With DFT (r2SCAN), we obtain for PuPa2O7 (space group R-3m) an occupation n_5f per Pu atom of 4.8, an occupied Pu 5f band center relative to the valence band maximum of -1.16 eV, an occupation n_2p per O atom of 4.6 and an occupied O 2p band center relative to the valence band maximum of -2.82 eV. Calculations on YTl2KF6 (space group P2_1/c) with DFT (r2SCAN) yield an occupation n_3p per K atom of 6.0, an occupied K 3p band center relative to the valence band maximum of -10.31 eV, an occupation n_6s per Tl atom of 1.9, an occupied Tl 6s band center relative to the valence band maximum of -1.83 eV, an occupation n_6p per Tl atom of 0.4 and an occupied Tl 6p band center relative to the valence band maximum of -2.39 eV. Calculations on NpY3K4S8 (space group R-3m) with r2SCAN+rVV10 yield an occupation n_3p per K atom of 6.0, an occupied K 3p band center relative to the valence band maximum of -14.38 eV, an occupation n_4d per Y atom of 1.7, an occupation n_6d per Np atom of 2.0, an occupation n_5f per Np atom of 4.2 and an occupied Np 5f band center relative to the valence band maximum of -0.44 eV. With DFT (r2SCAN), we obtain for Na2TlCO7P (space group P2_1/m) an occupation n_3p per P atom of 1.1, an occupied P 3p band center relative to the valence band maximum of -5.53 eV, an occupation n_2p per O atom of 4.9 and an occupied O 2p band center relative to the valence band maximum of -3.21 eV. With DFT (r2SCAN), we obtain for PtPdNb2 (space group Cmmm) an occupation n_4d per Nb atom of 4.2, a barycentre of the filled part of the Nb 4d band referenced to the Fermi energy of -2.38 eV, an occupation n_4d per Pd atom of 9.1, a barycentre of the filled part of the Pd 4d band referenced to the Fermi energy of -3.76 eV, an occupation n_5d per Pt atom of 8.8 and a barycentre of the filled part of the Pt 5d band referenced to the Fermi energy of -4.12 eV. With DFT (r2SCAN), we obtain for CuRu5Ta2B2 (space group P4/mbm) an occupation n_2p per B atom of 2.5 and a barycentre of the filled part of the B 2p band referenced to the Fermi energy of -4.63 eV. With DFT (r2SCAN), we obtain for Mn2Ga9 (space group P21/c) an occupation n_3d per Mn atom of 5.8, a barycentre of the filled part of the Mn 3d band referenced to the Fermi energy of -2.72 eV, an occupation n_4s per Ga atom of 1.1, a barycentre of the filled part of the Ga 4s band referenced to the Fermi energy of -6.21 eV, an occupation n_4p per Ga atom of 2.0 and a barycentre of the filled part of the Ga 4p band referenced to the Fermi energy of -3.92 eV. With DFT (r2SCAN), we obtain for Zn5Cu7Ba (space group Imm2) an occupation n_5p per Ba atom of 6.0, a barycentre of the filled part of the Ba 5p band referenced to the Fermi energy of -13.25 eV, an occupation n_3d per Cu atom of 9.8, a barycentre of the filled part of the Cu 3d band referenced to the Fermi energy of -3.02 eV, an occupation n_3d per Zn atom of 10 and a barycentre of the filled part of the Zn 3d band referenced to the Fermi energy of -7.64 eV. Calculations on Zn2LaSr2As4 (space group C2/m) with r2SCAN+rVV10 yield an occupation n_5d per La atom of 2.2, an occupation n_4f per La atom of 0.2, a barycentre of the filled part of the La 4f band referenced to the Fermi energy of -1.71 eV, an occupation n_3d per Zn atom of 10, a barycentre of the filled part of the Zn 3d band referenced to the Fermi energy of -7.63 eV and an occupation n_4s per As atom of 1.7. With DFT (r2SCAN), we obtain for TiFeKS3 (space group Cmcm) an occupation n_3p per S atom of 4.8 and an occupied S 3p band center relative to the valence band maximum of -4.00 eV. With DFT (r2SCAN), we obtain for Ti2NbGa2 (space group P4/mbm) an occupation n_4p per Ga atom of 2.5 and a barycentre of the filled part of the Ga 4p band referenced to the Fermi energy of -2.47 eV. With r2SCAN+rVV10, we obtain for C14H15NO2 (space group Aea2) an occupation n_2p per N atom of 3.7 and an occupied N 2p band center relative to the valence band maximum of -6.22 eV.